According to HSE06, Cs3KAg4Ti2Te8 (Amm2, orthorhombic) (remark: doubtful: it includes the strain energy of another functional's geometry) has a mixing energy relative to Cs2Ag2TiTe4 and K2Ag2TiTe4 in the P42/mcm structure of 1.412 meV atom⁻¹.